DFT (r2SCAN) run on Zr2Ta3NbN2 (space group P4mm) finished: N(E) within ~0.4 eV of E_F = 0.618 states/eV per atom, ΔE_mix vs. P4/nmm ZrNb2N and P4/nmm ZrTa2N = -0.204 meV atom⁻¹
DFT (r2SCAN) run on MnPd9Zn2 (space group P4/mmm) finished: slope of ln(magnetic moment) vs. ln(volume) = 0.44, bulk modulus B = 167 GPa